Calculated properties

Crystal, Symmetry, Functional, Result
Cu₁₆O₇N, #217, r²SCAN, G 6 GPa; Young's modulus E 17 GPa
Sc₅Si₆, #65, r²SCAN, G 69.5 GPa; Young's modulus E 171 GPa; Poisson ratio 0.23; density 3.34 g cm⁻³; bulk modulus under hydrostatic loading 105 GPa; Ranganathan–Ostoja-Starzewski anisotropy index 0.62
Ta3Cu2N, P4132, r²SCAN, G 118 GPa; Young's modulus E 303 GPa; Poisson ratio 0.29; density 14 g cm⁻³; bulk modulus under hydrostatic loading 237 GPa; Ranganathan–Ostoja-Starzewski anisotropy index 0.06
LiAlGeS₄, #82, r2SCAN+rVV10, G 21 GPa; Young's modulus E 54 GPa